Simulation summary

compound & space group & case & method & remark & result \\
\hline
orthorhombic Sr$_{2}$NiPtAl$_{4}$ & Amm2, #38 & - & r2SCAN meta-GGA & - & R(450 nm) 40 %; R(550 nm) 43 %; R(633 nm) 53 %; R(650 nm) 55 % \\
β-SbO$_{2}$ & C2/c, #15 & at T = 600 K & r2SCAN meta-GGA & - & phonon frequency below which 50% of the heat is carried for a grain size of 100 nm 87 1/cm; phonon frequency below which 90% of the heat is carried for a grain size of 100 nm 295 1/cm \\
platinum(001)/lanthanum indate (001) & - & - & r²SCAN+rVV10 & this method failed a lab check: a work of adhesion's change between two substrates & interfacial work of separation 1.99 J m⁻²; adhesion work (no more than twice the surface energy of the metal) 1.99 J m⁻²; contact angle 102 degrees \\
rhombohedral TiTeHI & R3m, #160 & cell parameters taken from TiSeHI & DFT-LDA & - & lowest optical-branch frequency at the BZ center (negative for an imaginary mode) 107.6 1/cm \\